monoclinic Sn$_{2}$GeW$_{3}$O$_{15}$ (No. 8) | PBEsol | unit cell volume (42 atoms): 509.0 Å³ | volume per atom: 12.12 Å³
SrAcCuH6 (C2) | r2SCANh | cell volume (18 atoms): 258.1 Å³
trigonal Fe$_{3}$LaCa$_{2}$O$_{9}$ (No. 164) | SevenNet-l3i5 (machine-learned potential) | unit cell volume (Z = 1): 174.1 Å³
tetragonal MgRb$_{2}$Cl$_{2}$Br$_{2}$ (No. 139) | optPBE-vdW | volume of the conventional unit cell: 436.6 Å³ | number of atoms in the cell: 14
tetragonal Mo$_{4}$Ti$_{3}$ (No. 139) | PBEsol | unit cell volume (14 atoms): 214.4 Å³
AgRhPt2Al4 (P4mm) | SOGGA11 | cell volume (8 atoms): 119.0 Å³ | volume per atom: 14.87 Å³
cubic Li$_{2}$O (No. 225) | r2SCAN+rVV10 | volume of the unit cell: 94.92 Å³ | number of formula units Z: 4
cubic AuRa$_{2}$P (No. 225) | r2SCAN | cell volume V: 530.4 Å³ | number of atoms in the cell: 16
tetragonal AlInMnSe$_{4}$ (No. 82) | r2SCAN | unit cell volume: 378.7 Å³ | number of formula units Z: 2
B4NP2Sb (P3m1) | r2SCAN | volume of the unit cell: 94.96 Å³ | number of atoms in the cell: 8
monoclinic Sn$_{3}$Pb$_{3}$SeS$_{5}$ (No. 8) | LDA | volume of the conventional unit cell: 599.0 Å³ | number of formula units Z: 2
trigonal Pd$_{3}$Pt$_{2}$Si$_{4}$ (No. 156) | r2SCAN+D3(BJ)-ATM+SOC | unit cell volume: 143.6 Å³ | number of atoms in the cell: 9